First-principles data

When Mn5CrO12 (C2/m, monoclinic) (temperature: 600 K) is calculated with r2SCAN+U+rVV10, the v_median of heat carriers along the axis of largest κ is 4.5 km/s and the median τ of heat-carrying phonons along the κ_max direction is 3.8 ps.
When La2OSeF2 (P63/m) (at 600 K) is calculated with DFT-r2SCAN, the median heat-carrier speed in the least thermally conductive direction is 1.3 km/s and the median lifetime of heat-carrying phonons along the direction of lowest thermal conductivity is 11 ps.
We ran DFT-r2SCAN on SrPtIrO6 (P312) (at 300 K) and found that its v_median of heat carriers along the axis of largest κ is 1.9 km/s and its median τ of heat-carrying phonons along the κ_max direction is 13 ps.
We ran DFT-r2SCAN on CsSc5S8 (C2/m, monoclinic) (temperature: 600 K) and found that its median heat-carrier speed in the least thermally conductive direction is 1.7 km/s and its median lifetime of heat-carrying phonons along the direction of lowest thermal conductivity is 7.4 ps.
When InGeSe (R-3m, rhombohedral) (temperature: 300 K) is calculated with r2SCAN+rVV10, the median heat-carrier speed in the least thermally conductive direction is 0.83 km/s and the median lifetime of heat-carrying phonons along the direction of lowest thermal conductivity is 87 ps.
When LiCrS2 (P-3m1) (at 600 K) is calculated with DFT-r2SCAN, the median heat-carrier speed in the least thermally conductive direction is 1.9 km/s and the median lifetime of heat-carrying phonons along the direction of lowest thermal conductivity is 2.3 ps.
When CdP2O6 (C2/c, monoclinic) (temperature: 300 K) is calculated with DFT-r2SCAN, the median vg of heat-carrying phonons is 2.2 km/s.
When MnFeSi2O6 (C2/c, monoclinic) (temperature: 600 K) is calculated with r2SCAN+U, the v_median of heat carriers along the axis of largest κ is 2.4 km/s and the median τ of heat-carrying phonons along the κ_max direction is 0.90 ps.
When Mn2TeS6 (C2/m) (at 600 K) is calculated with r2SCAN+rVV10, the v_median of heat carriers along the axis of largest κ is 2.6 km/s and the median τ of heat-carrying phonons along the κ_max direction is 4.6 ps.
When KZn2(BO3)Cl2 (R32, rhombohedral) (temperature: 300 K) is calculated with DFT-r2SCAN, the median vg of heat-carrying phonons is 1.7 km/s.
When RbEuSiS4 (P212121, orthorhombic) (temperature: 600 K) is calculated with r2SCAN+rVV10, the v_median of heat carriers along the axis of largest κ is 1.5 km/s and the median τ of heat-carrying phonons along the κ_max direction is 4.3 ps.
We ran r2SCAN+rVV10 on VBSe3 (R-3) (at 600 K) and found that its median heat-carrier speed in the least thermally conductive direction is 1.6 km/s and its median lifetime of heat-carrying phonons along the direction of lowest thermal conductivity is 15 ps.
We ran DFT-r2SCAN on LiNd2HO3 (Immm, orthorhombic) (temperature: 300 K) and found that its median vg of heat-carrying phonons is 3.4 km/s.
We ran r2SCAN+rVV10 on GaGeAsSe (P3m1, trigonal) (temperature: 300 K) and found that its median heat-carrier speed in the least thermally conductive direction is 0.83 km/s and its median lifetime of heat-carrying phonons along the direction of lowest thermal conductivity is 92 ps.
We ran r2SCAN+U on V(PO4)F (C2/c, monoclinic) (temperature: 600 K) and found that its v_median of heat carriers along the axis of largest κ is 3.4 km/s and its median τ of heat-carrying phonons along the κ_max direction is 2.7 ps.
We ran DFT-r2SCAN on Sr2InGaO5 (Cmc21) (at 600 K) and found that its v_median of heat carriers along the axis of largest κ is 2.0 km/s and its median τ of heat-carrying phonons along the κ_max direction is 2.1 ps.
We ran r2SCAN+rVV10 on ScPSe2S2 (P-1, triclinic) (temperature: 300 K) and found that its median heat-carrier speed in the least thermally conductive direction is 1.2 km/s and its median lifetime of heat-carrying phonons along the direction of lowest thermal conductivity is 25 ps.
We ran r2SCAN+rVV10 on As2TeSe6 (C2/m, monoclinic) (temperature: 300 K) and found that its v_median of heat carriers along the axis of largest κ is 1.6 km/s and its median τ of heat-carrying phonons along the κ_max direction is 8.9 ps.
We ran DFT-r2SCAN on Cs2Mo3O9(SeO3) (P63, hexagonal) (temperature: 600 K) and found that its median heat-carrier speed in the least thermally conductive direction is 1.6 km/s and its median lifetime of heat-carrying phonons along the direction of lowest thermal conductivity is 4.4 ps.
When TiCl3 (C2/c, monoclinic) (temperature: 300 K) is calculated with r2SCAN+U+rVV10, the median heat-carrier speed in the least thermally conductive direction is 1.5 km/s and the median lifetime of heat-carrying phonons along the direction of lowest thermal conductivity is 9.0 ps.
When spinel Cu2GeO4 (I41/amd, tetragonal) (temperature: 600 K) is calculated with DFT-r2SCAN, the v_median of heat carriers along the axis of largest κ is 2.8 km/s and the median τ of heat-carrying phonons along the κ_max direction is 7.5 ps.
When Ni2P2Se3S3 (P1, triclinic) (temperature: 600 K) is calculated with r2SCAN+rVV10, the median heat-carrier speed in the least thermally conductive direction is 1.7 km/s and the median lifetime of heat-carrying phonons along the direction of lowest thermal conductivity is 31 ps.
We ran r2SCAN+U on BaCaMn2O5 (P4/mmm) (at 300 K) and found that its median heat-carrier speed in the least thermally conductive direction is 2.2 km/s and its median lifetime of heat-carrying phonons along the direction of lowest thermal conductivity is 10 ps.
When alpha-ZnP2O6 (temperature: 300 K) is calculated with DFT-r2SCAN, the v_median of heat carriers along the axis of largest κ is 3.0 km/s and the median τ of heat-carrying phonons along the κ_max direction is 1.6 ps.